First-principles data

formula	symmetry	case	theory	remark	energy of dissociatively adsorbed H₂ with adjacent fragments, using the r²SCAN functional [eV]
lutetium thallium boride (Lu₂TlB₃)	P3̄m1	(0001) slab	r2SCAN meta-GGA	on the Lu side of (0001), next to Lu	-2.14